First-principles data

compound  space group  method  orientationally averaged effective hole mass (harmonic average) [m0]  mixing enthalpy with respect to R-3m GeBi2Te4 and R-3m GeSb2Te4 [meV atom⁻¹]
GeBiSbTe4  P21/m  rev-vdW-DF2  0.073  0.503